Computed values

formula & space group & system & method & remark & result \\
\hline
TaIrZn2 (100) surface & I-4m2 & 6.3-Å-thick slab & PBEsol & - & surface energy per unit area 2.11 J/m^2 \\
YAgAu2Zn2 & P-3m1 & - & r2SCAN & - & orbital-resolved DOS at EF for Y 4d (eV⁻¹ per Y atom) 0.80; orbital-resolved DOS at EF for Ag 4d (eV⁻¹ per Ag atom) 0.042; orbital-resolved DOS at EF for Au 5d (eV⁻¹ per Au atom) 0.064; orbital-resolved DOS at EF for Zn 3d (eV⁻¹ per Zn atom) 0.006 \\
GdAgTe2 & P-421m & - & Boltzmann equation in r²SCAN & without scattering by spins & ratio of largest to smallest principal lattice thermal conductivity at room temperature from the phonon Boltzmann equation at the r²SCAN level 1.03; smallest eigenvalue of the κL tensor at room temperature (r2SCAN-BTE) 0.97 W m-1 K-1; r²SCAN-calculated mean κph at room temperature 0.979 W m-1 K-1 \\
YPdAu2 & Fmmm & - & r2SCAN & - & E_form -0.79 eV per atom \\
La3Rh8Au & R-3m & - & r2SCAN & - & density of states at the Fermi level with spin-orbit coupling 0.71 per eV per atom \\
Rb3TlRe4Se10 & R3 & temperature: 300 & r²SCAN+rVV10 & - & κph ∥ c (300 K, BTE, r2SCAN) 0.32 W m-1 K-1 \\
Hf2Ta3Bi4 & Cm & - & r²SCAN-L & - & near-Fermi-level density of states (DOS, window half-width ≈ 0.2 eV) 0.616 states/eV per atom \\
Ge2Ta2O7 & Cmc21 & - & r2SCAN & - & average electronic dielectric constant 5.30 \\